We ran r²SCAN+rVV10 on CsAuSiS3 (space group C2/m, #12) and found that its average Cs Bader charge is 0.84 e, its average Au Bader charge is 0.03 e, its average Si Bader charge is 2.68 e and its average S Bader charge is -1.18 e.